First-principles data

* AcGaO3 (R-3c): an optimally tuned hybrid (PBE-based, with a spin-orbit correction) excess of the minimum direct energy gap over E_g as predicted by the optimally tuned hybrid 0.00 eV
* monoclinic InTe (C2/m): an optimally tuned hybrid (PBE-based, with a spin-orbit correction) excess of the minimum direct energy gap over E_g as predicted by the optimally tuned hybrid 0.37 eV
* trigonal LaSbSiO6 (P312): an optimally tuned hybrid (PBE-based, with a spin-orbit correction) excess of the minimum direct energy gap over E_g as predicted by the optimally tuned hybrid 0.16 eV
* cubic Rb2MgCdI6 (Fm-3m): an optimally tuned hybrid (PBE-based, with a spin-orbit correction) excess of the minimum direct energy gap over E_g as predicted by the optimally tuned hybrid 0.00 eV
* tetragonal MgZnTe2 (P-4m2): an optimally tuned hybrid (PBE-based, with a spin-orbit correction) excess of the minimum direct energy gap over E_g as predicted by the optimally tuned hybrid 0.00 eV
* orthorhombic KAgI2 (Cmc2_1): an optimally tuned hybrid (PBE-based, with a spin-orbit correction) excess of the minimum direct energy gap over E_g as predicted by the optimally tuned hybrid 0.01 eV
* cubic Ca4SeS3 (Pm-3m): an optimally tuned hybrid (PBE-based, with a spin-orbit correction) excess of the minimum direct energy gap over E_g as predicted by the optimally tuned hybrid 0.00 eV
* Ba2HfSnO6 (Fm-3m): an optimally tuned hybrid (PBE-based, with a spin-orbit correction) excess of the minimum direct energy gap over E_g as predicted by the optimally tuned hybrid 0.00 eV
* NaBa2IO6 (Fm-3m): an optimally tuned hybrid (PBE-based, with a spin-orbit correction) excess of the minimum direct energy gap over E_g as predicted by the optimally tuned hybrid 0.00 eV
* CuSiPS (Pca21): an optimally tuned hybrid (PBE-based, with a spin-orbit correction) excess of the minimum direct energy gap over E_g as predicted by the optimally tuned hybrid 0.39 eV
* defect chalcopyrite CdAl2Se4 (I-4): an optimally tuned hybrid (PBE-based, with a spin-orbit correction) excess of the minimum direct energy gap over E_g as predicted by the optimally tuned hybrid 0.00 eV
* tetragonal Cs2SrBr2Cl2 (I4/mmm): an optimally tuned hybrid (PBE-based, with a spin-orbit correction) excess of the minimum direct energy gap over E_g as predicted by the optimally tuned hybrid 0.00 eV